Calculated properties

With DFT-r2SCAN, we obtain for Ca₂PdGe (space group #38) a volume of the conventional unit cell (Z = 2) of 201.0 Å³.